Calculated properties

At the DFT-PBEsol level, ScSbSe (P4/nmm) (+4.5% uniaxial strain along [001], other dimensions held) shows a density of states within about 0.2 eV of the Fermi level of 0.413 states/eV per atom, an energy relative to the unstrained cell of 14.78 meV/atom and a uniaxial stress, positive in tension of 4.143 GPa.
According to SG4, InSH (P-6m2) (on the lattice of LaSH) has a density of states within about 0.2 eV of the Fermi level of 0.443 states/eV per atom and a mean Fermi velocity of 4.840 10⁵ m/s.
At the DFT-PBEsol level, the platinum nickel silicide Pt2NiSi3 (#160) shows a density of states within about 0.2 eV of the Fermi level of 0.394 states/eV per atom.
At the DFT (LDA) level, the gold gallium oxide AuGaO2 (#194) shows a density of states within about 0.2 eV of the Fermi level of 0.064 states/eV per atom.